Simulation summary

[DFT (PBE)] tetragonal Ba₂BiO (No. 140): magnetic moment = 0.00 μB per formula unit
[HSE06 hybrid DFT] tetragonal Li₂PbGeS₄ (No. 121): magnetic moment = 0.00 μB per formula unit
[DFT (PBEsol)] tetragonal La₆MnZnN₂ (No. 139) (remark: another spin order may be lower): magnetic moment = 3.43 μB per formula unit
[r2SCAN meta-GGA] rhombohedral Y₂Mn₃Ru (No. 166) (remark: the magnetic order is undecided): magnetic moment = 0.00 μB per formula unit
[r2SCAN+D4] ZnW2O5Cl4 (I-4m2): magnetic moment = 0.00 μB per formula unit
[r2SCAN+U+rVV10] monoclinic TiSnO₂ (No. 10) (remark: the magnetic order is undecided): magnetic moment = 0.0 μB per formula unit
[DFT (PBEsol)] tetragonal PtTiCuAl (No. 131) (remark: another spin order may be lower): magnetic moment = 0.63 μB per formula unit
[r2SCAN meta-GGA] tetragonal Li₃Mn₄As₄ (No. 111): magnetic moment = 9.00 μB per formula unit
[r2SCAN+U] orthorhombic CoICl (No. 33): magnetic moment = 0.00 μB per formula unit
[r2SCAN meta-GGA] Ti4NbSn3 (P-31m) (remark: the magnetic order is undecided): magnetic moment = 0.27 μB per formula unit
[DFT (PBE)] tetragonal CeCuOSe (No. 129): magnetic moment = 1.0 μB per formula unit
[r2SCAN meta-GGA] trigonal YCu₂TlP₂ (No. 164): magnetic moment = 0.00 μB per formula unit
[r2SCAN+SOC] cubic CePtBi (No. 216) (remark: other calculations of this phase find no net moment): magnetic moment = 0.98 μB per formula unit
[DFT-LDA] tetragonal Pt₅Be₄Cd (No. 123): magnetic moment = 0.00 μB per formula unit
[HSE06 hybrid DFT] scheelite sodium perrhenate: magnetic moment = 0.00 μB per formula unit
[r2SCAN+rVV10] Rb2PuSe3 (C2/m) (remark: the magnetic order is undecided): magnetic moment = 4.00 μB per formula unit
[r2SCAN0] Mg31CrO32 (P4/mmm) (remark: the magnetic order is undecided): magnetic moment = 4.00 μB per formula unit
[r2SCAN+rVV10] In3Ga2Sb5 (I-4m2): magnetic moment = 0.00 μB per formula unit
[DFT (PBEsol)] Mn2NiAuSb2 (R3m): magnetic moment = 8.91 μB per formula unit
[r2SCAN meta-GGA] tetragonal Sc₂Fe (No. 139) (remark: the magnetic order is undecided): magnetic moment = 0.00 μB per formula unit
[HSE06 hybrid DFT] monoclinic Lu₂Ge₂O₇ (lutetium pyrogermanate) (No. 12): magnetic moment = 0.00 μB per formula unit
[r2SCAN meta-GGA] monoclinic Pr₆Ga₁₁NbO₂₈ (No. 5) (remark: 4f moments left out): magnetic moment = 0.00 μB per formula unit
[TASK] rhombohedral LiOsP₂O₆ (No. 160) (remark: another spin order may be lower): magnetic moment = 3.0 μB per formula unit
[DFT (PBEsol)] trigonal CrZnSe₂ (No. 156): magnetic moment = 4.0 μB per formula unit
[r2SCAN+rVV10] Mg3WN4 (I-42m): magnetic moment = 0.00 μB per formula unit
[HSE06 hybrid DFT] L12 MnPd₃ (remark: other calculations of this phase find no net moment): magnetic moment = 5.19 μB per formula unit
[r2SCAN+rVV10] orthorhombic FeAlO₂(OH)₂ (No. 31): magnetic moment = 0.00 μB per formula unit
[BLYP] orthorhombic RuCo₂Ni₃Al₆ (No. 25) (remark: another spin order may be lower): magnetic moment = 0.83 μB per formula unit
[PBE+U] Sr4VCr6O16 (Imm2) (remark: another spin order may be lower): magnetic moment = 1.00 μB per formula unit
[r2SCAN+rVV10] triclinic CdAl₃Sb₅ (No. 1): magnetic moment = 0.00 μB per formula unit
[HSE06 hybrid DFT] monoclinic Co₃Pd₅ (No. 10) (remark: not the ground state): magnetic moment = 0.00 μB per formula unit
[DFT (PBE)] trigonal Ba₂SiVS₆ (No. 164) (remark: another spin order may be lower): magnetic moment = 1.00 μB per formula unit